According to r2SCAN, TiNbAs in Pmmn has a plasma frequency ω_p of 3.38 eV, an RMS Fermi velocity of 3.51 ×10⁵ m/s, a resistivity–mean free path product (ρλ) of 16.8 ×10⁻¹⁶ Ω m², a minimum plasma frequency of 2.67 eV, a largest intraband plasma frequency of 3.74 eV and a figure of merit ρλ along the optimal transport axis of 14.7 ×10⁻¹⁶ Ω m².
At the r2SCAN level, stannite copper iron tin sulphide shows a net magnetic moment μ of 0.00 μB/atom.
At the r2SCAN level, IrNbTi₂ in Fm3̄m shows a titanium 3d density of states at the Fermi energy per eV per titanium atom of 0.83, a niobium 4d density of states at the Fermi energy per eV per niobium atom of 1.61 and an iridium 5d density of states at the Fermi energy per eV per iridium atom of 0.38.
According to PET-OMat-S (machine-learned potential), Na3K3Zn2NiO6 in P31m has a lowest q = 0 optical phonon frequency ν_opt (minus sign if imaginary) of -110.4 1/cm.
At the HSE06 level, Al₂GaInP₃Sb in Cm shows a highest phonon frequency at q = 0 for the cell used in the calculation of 434.5 1/cm and a mixing energy relative to In₂Al₂P₃Sb and Ga₂Al₂P₃Sb in the Cm structure of -5.771 meV per atom.
According to r2SCAN+rVV10, BiSc₃Te₂ in Immm has a volume of 25.7 A^3/atom.
At the r2SCAN + spin-orbit coupling level, AuCsPSSe₂ in C2/m shows a magnitude of the valence-band spin splitting of 0.00 meV, a valence-band spin-splitting constant of 0.00 eV Å, a conduction-band spin splitting Δ_c of 0.00 meV and a conduction band spin splitting parameter α_c of 0.00 eV Å.
At the r2SCAN level, half-Heusler NiSbY shows a vibrational free energy at 50 K of 28 meV per atom, a vibrational free energy at 100 K of 24 meV per atom, a vibrational free energy at 200 K of 4 meV per atom, a vibrational free energy at 298 K of -26 meV per atom, a vibrational free energy at 600 K of -164 meV per atom and a vibrational free energy at 1000 K of -407 meV per atom.